Calculated properties

Crystal; Symmetry; Case; Functional; Result
Y3Te2Se2; No. 12; -; Eliashberg theory (on r2SCAN's linear response, with PBEsol's spin-orbit correction); "Sommerfeld coefficient γ in r2SCAN, with any correction for spin-orbit coupling 5.85 mJ/(mol K²); superconducting temperature by anisotropic Eliashberg theory in r2SCAN, with any correction for spin-orbit coupling 0.0 K; electron-phonon coupling λ 0.27; superconducting temperature by isotropic Eliashberg theory in r2SCAN, with any correction for spin-orbit coupling 0.0 K; product of λ and the phonons' mean square energy in r2SCAN, with any correction for spin-orbit coupling 65 meV²; logarithmic mean energy of the phonons that couple 13.3 meV"
spinel CuRh2S4; Fd-3m; -; r2SCAN with the coupling to phonons; Sommerfeld coefficient γ in r2SCAN, with any correction for spin-orbit coupling 19.78 mJ/(mol K²)
Lu3Sb2Se; No. 164; -; Eliashberg theory (on r2SCAN's linear response, with PBEsol's spin-orbit correction); "Sommerfeld coefficient γ in r2SCAN, with any correction for spin-orbit coupling 4.82 mJ/(mol K²); superconducting temperature by anisotropic Eliashberg theory in r2SCAN, with any correction for spin-orbit coupling 0.0 K; electron-phonon coupling λ 0.30; superconducting temperature by isotropic Eliashberg theory in r2SCAN, with any correction for spin-orbit coupling 0.0 K; product of λ and the phonons' mean square energy in r2SCAN, with any correction for spin-orbit coupling 49 meV²; logarithmic mean energy of the phonons that couple 11.0 meV"
Sc4CON2; No. 123; spin-orbit: if heavy; r2SCAN with the coupling to phonons; Sommerfeld coefficient γ in r2SCAN, with any correction for spin-orbit coupling 2.66 mJ/(mol K²)
Y5SiTe5; No. 12; -; Eliashberg theory (on r2SCAN's linear response, with PBEsol's spin-orbit correction); "Sommerfeld coefficient γ in r2SCAN, with any correction for spin-orbit coupling 7.28 mJ/(mol K²); superconducting temperature by anisotropic Eliashberg theory in r2SCAN, with any correction for spin-orbit coupling 0.0 K; electron-phonon coupling λ 0.18; superconducting temperature by isotropic Eliashberg theory in r2SCAN, with any correction for spin-orbit coupling 0.0 K; product of λ and the phonons' mean square energy in r2SCAN, with any correction for spin-orbit coupling 56 meV²; logarithmic mean energy of the phonons that couple in r2SCAN, with any correction for spin-orbit coupling 13.8 meV"